Formula & Space group & Theory & Result \\
\hline
Y$_{2}$AlTe$_{2}$Cl$_{5}$ & C2/m & DFT (r2SCAN) & shear modulus 5 GPa; tensile modulus 12 GPa \\
Cs3Re3S4I4 & Fm-3m & r2SCAN+rVV10 & shear modulus 8.0 GPa; tensile modulus 19.7 GPa; Poisson's ratio 0.24; D$_{calc}$ 5.37 g/cm³; bulk modulus under hydrostatic loading 12.5 GPa; universal anisotropic index 0.01 \\